First-principles data

Compound, Symmetry, Method, Result
CaMg2Cu2Ge2 (calcium magnesium copper germanide), R-3m, r2SCAN, elastic constant C11 166 GPa; elastic constant C12 41.7 GPa; elastic constant C13 25.4 GPa; elastic constant C33 97.8 GPa; elastic constant C44 36.2 GPa; elastic constant C14 8.0 GPa
MgAu8Ga2 intermetallic, P-1, r2SCAN, elastic constant C45 -1.1 GPa; elastic constant C46 -4.2 GPa; elastic constant C56 2.2 GPa
C8H10Cu2F4N4O2, P2_1/c, r2SCAN+rVV10, elastic constant C44 13.2 GPa; elastic constant C55 16.4 GPa; elastic constant C66 6.4 GPa; elastic constant C15 -0.8 GPa; elastic constant C25 -5.2 GPa; elastic constant C35 2.2 GPa
Mg3Rh2Sn2 intermetallic, R-3m, r2SCAN, elastic constant C11 182 GPa; elastic constant C12 125 GPa; elastic constant C13 40.1 GPa; elastic constant C33 139 GPa; elastic constant C44 26.2 GPa; elastic constant C14 -3.4 GPa
Bi3SbSe3, P2_1/m, r2SCAN+rVV10, elastic constant C46 6.2 GPa
Y6CrSi2S14, P1, r2SCAN, elastic constant C45 1.2 GPa; elastic constant C46 3.3 GPa; elastic constant C56 -0.1 GPa
Gd2Ti4O11, C2/c, r2SCAN, elastic constant C44 79.6 GPa; elastic constant C55 80.2 GPa; elastic constant C66 65.9 GPa; elastic constant C15 15.7 GPa; elastic constant C25 -7.4 GPa; elastic constant C35 -5.5 GPa
AgAu5Ga2 intermetallic, Immm, r2SCAN, elastic constant C44 23.4 GPa; elastic constant C55 17.2 GPa; elastic constant C66 27.6 GPa
NiIr3O6, P2/m, r2SCAN+U, elastic constant C11 500 GPa; elastic constant C12 194 GPa; elastic constant C13 108 GPa; elastic constant C22 381 GPa; elastic constant C23 130 GPa; elastic constant C33 393 GPa
BaB2S6, Cmce, r2SCAN, elastic constant C11 82.4 GPa; elastic constant C12 47.7 GPa; elastic constant C13 7.2 GPa; elastic constant C22 91.7 GPa; elastic constant C23 8.5 GPa; elastic constant C33 36.3 GPa
CsNO3, Pmmn, r2SCAN, elastic constant C44 15.2 GPa; elastic constant C55 9.4 GPa; elastic constant C66 4.7 GPa
SnRuS (tin ruthenium sulfide), P2_1/c, r2SCAN, elastic constant C46 -5.5 GPa